Simulation summary

[HSE (33% exact exchange) with Kumagai-Oba correction] Li-doped ZnTe (10^19.5 cm⁻³) grown at 1000 °C with an anion share of 0.85: acceptor level = 0.0447 eV
[HSE (33% exact exchange) with PBEsol spin-orbit shift] GaSb with 12% AlSb, doped with 10^18.85 cm⁻³ Zn, grown at 550 °C with anion share 0: acceptor level = 0.0134 eV
[HSE (33% exact exchange) with PBEsol spin-orbit shift] CuI with 20% CuBr, doped with 10^16.5 cm⁻³ Li, grown at 240 °C with anion share 0.81: acceptor level = 0.167 eV
[HSE (33% exact exchange)] sodium-doped SnSe with a dopant concentration of 10^19.9 cm⁻³, grown at 700 °C with anion share 1 and a hydrogen partial pressure of 10^−3 bar: acceptor level = 0.00300 eV